Simulation summary

At the HSE level, PdAs2O6 in P-31m, #162 shows a unit cell volume (9 atoms) of 94.86 Å³.
At the r2SCAN+rVV10 level, WMoSe4 in C2/m, #12 shows a unit cell volume of 497.8 Å³ and a number of formula units Z of 4.
At the rVV10 level, Ru2Si3 in Pbcn shows a unit cell volume (40 atoms) of 571.2 Å³ and a volume per atom of 14.28 Å³.
According to GFN1-xTB (tight binding), Al6P5Sb in P3m1, #156 has a unit cell volume of 263.6 Å³ and a number of atoms in the cell of 12.
At the r2SCAN+U level, CoAlCl5 in C2/c, #15 shows a unit cell volume of 713.2 Å³ and a number of atoms in the cell of 28.
According to GGA-PBEsol, B32 LiIn has a unit cell volume of 311.3 Å³ and a number of formula units Z of 8.
At the r²SCAN level, NbVO5 in Cmcm shows a unit cell volume (28 atoms) of 469.3 Å³.
According to SevenNet-0 (machine-learned potential), TaNbS5 in Amm2, #38 (remark: doubtful: it relaxed to a cell whose proportions differ from the given one's by over 8%) has a unit cell volume of 352.3 Å³ and a number of formula units Z of 2.
At the r²SCAN level, Y6PdP2Se3 in C2/m, #12 shows a unit cell volume of 569.8 Å³ and a number of atoms in the cell of 24.
At the r²SCAN level, HfCu2Zn in Fm-3m, #225 shows a unit cell volume of 229.0 Å³, a number of formula units Z of 4 and a volume per atom of 14.31 Å³.
At the SCAN level, KMgSbBr4Cl2 in C2, #5 shows a unit cell volume (Z = 2) of 583.0 Å³.
At the HSE level, Ta3Se in Pm-3n, #223 shows a unit cell volume of 136.8 Å³, a number of atoms in the cell of 8 and a volume per atom of 17.10 Å³.